Calculated properties

According to DFT (r2SCAN), Ba2LuNbO6 (space group I4/m) has a total magnetic moment of 0.00 μB/formula unit. At the hybrid DFT (HSE06) level, Hg2HfF8 (space group Cc) shows a total spin moment per formula unit of 0.00 μB. At the r²SCAN+rVV10 level, TlPbPS4 (space group Pnma) shows a total spin moment of 0.00 μB per formula unit. At the LDA+U level, MgMn2F6 (space group R-3) shows a magnetic moment of 10.00 μB/formula unit. According to r²SCAN+rVV10, AgPbSeF (space group R-3m) has a total spin moment of 0.00 μB per formula unit. According to r²SCAN+U, CoNbO4 (space group P-42_1m) has a magnetic moment of 0.00 μB/formula unit. According to DFT (r2SCAN), LaMnSbO (space group P4/nmm) has a total spin moment per formula unit of 0.00 μB. At the optB86b-vdW level, LiErTe2 (space group R-3m) (remark: 4f moments left out) shows a net magnetic moment per formula unit of 0.00 μB. According to DFT-PBEsol, Zn3Ge5Re4O6N10 (space group R3m) has a magnetic moment of 0.00 μB per formula unit. According to DFT (r2SCAN), Li2SnGeS4 (space group Cm) has a magnetic moment of 0.00 μB/formula unit. According to DFT (r2SCAN), TaVGe2 (space group Pnnm) has a total spin moment per formula unit of 0.42 μB. At the SCAN0 level, BaTaRhO6 (space group P312) (remark: other calculations of this phase find no net moment) shows a magnetic moment of 2.00 μB per formula unit. At the PBE+U level, Na3Li3MnO4 (space group P6_3mc) (remark: another spin order may be lower) shows a net magnetic moment of 5.00 μB per formula unit. At the DFT (r2SCAN) level, K2NbVO6 (space group P4/mmm) shows a total spin moment of 0.00 μB/formula unit. At the r²SCAN+rVV10 level, Y6Te2Se (space group C2/m) shows a net magnetic moment of 0.00 μB per formula unit. At the r²SCAN+rVV10 level, Tl2Se3Cl2 (space group C2) shows a magnetic moment of 0.00 μB per formula unit. At the PBE+D3 level, YbB6 (space group Pm-3m) shows a net moment per formula unit of 0.00 μB. According to DFT (r2SCAN), SrAu2Be2 (space group I4/mmm) has a magnetic moment of 0.00 μB/formula unit. At the WC level, L12 Fe3Pd (space group Pm-3m) shows a total magnetic moment of 8.48 μB/formula unit. According to r²SCAN+rVV10, Tl3Sr2NpSe6 (space group C2/m) has a net moment per formula unit of 2.00 μB. At the DFT (r2SCAN) level, KScGe2O6 (space group C2/c) shows a magnetic moment per formula unit of 0.00 μB. At the DFT-PBEsol level, Mn3Co4Zn (space group R-3m) (remark: another spin order may be lower) shows a magnetic moment per formula unit of 11.04 μB. At the DFT-PBEsol level, Mn2Sb (space group P4/nmm) (remark: not the ground state) shows a net moment per formula unit of 5.00 μB. According to PBE+U, GdMoO4Cl (space group C2/m) (remark: other calculations of this phase find no net moment) has a total spin moment per formula unit of 7.0 μB.